Computed values

formula & symmetry & functional & electronic heat capacity coefficient γ$_{el}$ (r2SCAN functional) [mJ/(mol K²)] \\
\hline
ZrNb$_{2}$C$_{3}$ & #164 & r²SCAN with the coupling to phonons & 6.64 \\